DFT results

At the r²SCAN+rVV10 level, C9H13CuIN9S3 (#2) shows an average Bader volume per Cu atom of 14.1 Å3, an average Bader volume per C atom of 8.4 Å3, an average Bader volume per N atom of 12.5 Å3, an average Bader volume per H atom of 5.9 Å3, an average Bader volume per S atom of 25.8 Å3 and an average Bader volume per I atom of 56.1 Å3.
According to DFT-r2SCAN, Sc3Zr5 (Cmmm) has an ε″ (interband, 3 eV) of 14 and an ε″ (interband, 5 eV) of 5.9.
At the DFT-r2SCAN level, PdNiCo (#107) shows a Re(ε) at 633 nm of -19 and an imaginary dielectric function ε2(633 nm) of 24.
According to DFT-r2SCAN, Cu2(CH4N2S)(CN)2 (#4) has a ⟨q_Bader⟩(Cu) of 0.66 e, a ⟨q_Bader⟩(C) of 0.87 e, a ⟨q_Bader⟩(N) of -1.39 e, a ⟨q_Bader⟩(H) of 0.48 e and a ⟨q_Bader⟩(S) of -0.25 e.
At the DFT-r2SCAN level, La4Cu2In5 (P2/m) shows an unscreened free-electron (Drude) plasma energy of 3.24 eV, a minimum unscreened ħω_p over polarizations of 2.44 eV, a lowest plasmon excitation energy of 11.61 eV, a −Re(ε)/Im(ε) at a wavelength of 633 nm of 0.34, a solar absorptance αs (opaque) of 40 % and a T_vis of a 10 nm film of 27 %.
According to DFT-r2SCAN, Ga5ZnO8 (#216) has a dip position in the reflection spectrum of 560 nm and a reflectance at the dip of 1 %.
According to HSE06 + SOC, free carriers (electrons) in SnCaF6 (#225) has a S (600 K, doping 1e+18 cm⁻³) of -539 μV/K, a S (600 K, doping 1e+19 cm⁻³) of -342 μV/K, a S (600 K, doping 1e+20 cm⁻³) of -159 μV/K and a S (600 K, doping 1e+21 cm⁻³) of -44 μV/K.
According to DFT-r2SCAN, TiZrHf2N (#123) has an average interband ε₂ between 800 and 2500 nm of 33.
At the derived from diffusion Monte Carlo on cohesion (with LDA's fixed nodes) and from the RPA on formation and cohesion (on r²SCAN's orbitals) level, Ba2S3 (I41md) shows a RPA underestimate of E_coh of 0.06 eV atom⁻¹.
At the r²SCAN+U level, VRu2O4F2 (#60) shows an atomic volume of 10.9 Å³ per atom.
At the DFT-HSE06 level, VTi2O5 (#15) shows a calculated smallest direct gap of 0.97 eV.
According to PET-MAD-S 1.6 (machine-learned potential), Ni2B (#140) (P = 3 GPa) has a lowest optical-branch frequency at the BZ center (negative for an imaginary mode) of 135.0 cm^-1.